| crystal | symmetry | system | functional | static frequency of the lowest optical mode at Γ at 300 K by SCPH in a learned potential [cm⁻¹] |
|---|---|---|---|---|
| scandium aluminum nitride ScAlN₂ | Pna2₁ | temperature: 300 | PET-MAD, anharmonic (SCPH), static frequency at 300 K, on a structure that the potential relaxed and DFT didn't | 161 |